HSE06 predicts that LiY2CuSe4 (space group R3m) has a computed band gap of 1.95 eV. r2SCAN gives Zr4Ti3Cu6 (space group R-3m) a density of 7.13 g/cm³, a cohesive energy of 4.75 eV/atom and a states at Fermi level of 0.758 per eV per atom.